{"compound": "HfZrTiSe6", "space_group": "P3m1", "method": "GGA-PBEsol", "cell volume V [Å³]": 183.9, "number of atoms in the cell": 9, "volume per atom [Å³]": 20.43}
{"compound": "Hf5N4", "space_group": "I4/m", "method": "r²SCAN", "cell volume V (Z = 2) [Å³]": 231.3, "volume per atom [Å³]": 12.85}
{"compound": "chalcopyrite CdGeAs2", "space_group": "I-42d", "method": "GGA-PBEsol", "cell volume V (16 atoms) [Å³]": 399.8, "volume per atom [Å³]": 24.99}
{"compound": "Cu2ZnSiO4", "space_group": "No. 12", "method": "GGA-PBEsol", "cell volume V [Å³]": 165.2, "number of atoms in the cell": 16}
{"compound": "PrZnGe", "space_group": "No. 194", "method": "r²SCAN", "cell volume V (Z = 4) [Å³]": 266.8, "volume per atom [Å³]": 22.23}
{"compound": "CeRhNiSnSb", "space_group": "P4/nmm", "method": "PET-OMat-S (machine-learned potential)", "cell volume V (10 atoms) [Å³]": 203.8, "volume per atom [Å³]": 20.38}
{"compound": "GaAl2N3", "space_group": "No. 119", "method": "PET-MAD-S 1.6 (machine-learned potential)", "cell volume V (12 atoms) [Å³]": 129.0}
{"compound": "In2Ga2As3P", "space_group": "No. 160", "method": "PET-OMat-S (machine-learned potential)", "cell volume V (hexagonal axes) [Å³]": 633.7, "number of formula units Z": 3}
{"compound": "Zr3Hf2TiGeSi2", "space_group": "No. 38", "method": "GGA-PBEsol", "cell volume V (Z = 2) [Å³]": 332.6}
{"compound": "InAlAsSb", "space_group": "R3m", "method": "LDA", "cell volume V (hexagonal axes, 12 atoms) [Å³]": 268.2}
{"compound": "Ta5W4Mo", "space_group": "No. 123", "method": "PET-OMAD-S (machine-learned potential)", "cell volume V [Å³]": 164.8, "number of formula units Z": 1}
{"compound": "SbO2", "space_group": "Cc", "method": "r²SCAN", "cell volume V [Å³]": 432.2, "number of atoms in the cell": 24}
{"compound": "In4GaP3Sb2", "space_group": "No. 44", "method": "HSE", "cell volume V [Å³]": 560.2, "number of formula units Z": 2, "volume per atom [Å³]": 28.01}
{"compound": "MnV3P2", "space_group": "No. 107", "method": "PET-OMat-S (machine-learned potential)", "cell volume V [Å³]": 152.4, "number of atoms in the cell": 12, "volume per atom [Å³]": 12.70}
{"compound": "K2CuCl3", "space_group": "Pnma", "method": "r2SCAN+rVV10", "cell volume V (24 atoms) [Å³]": 598.6}
{"compound": "Nb4Au", "space_group": "No. 12", "method": "GGA-PBEsol", "cell volume V (Z = 2) [Å³]": 173.1}
{"compound": "YCuGa", "space_group": "No. 44", "method": "r²SCAN", "cell volume V (12 atoms) [Å³]": 226.2, "volume per atom [Å³]": 18.85}
{"compound": "CsRbTl2BrCl5", "space_group": "No. 44", "method": "PBEsol+D3(BJ)", "cell volume V [Å³]": 668.3, "number of formula units Z": 2, "volume per atom [Å³]": 33.42}
{"compound": "rock-salt NbC", "space_group": "Fm-3m", "method": "GGA-PBE", "cell volume V (8 atoms) [Å³]": 89.68}
{"compound": "AcTeS", "space_group": "No. 139", "method": "r²SCAN", "cell volume V [Å³]": 355.1, "number of formula units Z": 4}
{"compound": "Ga4Al4Sb5As3", "space_group": "No. 156", "method": "optPBE-vdW", "cell volume V (16 atoms) [Å³]": 446.5}
{"compound": "2H-aluminum nitride", "method": "r²SCAN", "cell volume V (4 atoms) [Å³]": 41.64}
{"compound": "Ba3SrPd2O6", "space_group": "C2", "method": "GGA-PBEsol", "cell volume V [Å³]": 395.0, "number of atoms in the cell": 24, "volume per atom [Å³]": 16.46}
{"compound": "ordered Si1.5Ge0.5C", "space_group": "No. 186", "method": "GGA-PBEsol", "cell volume V [Å³]": 155.4, "number of atoms in the cell": 12, "volume per atom [Å³]": 12.95}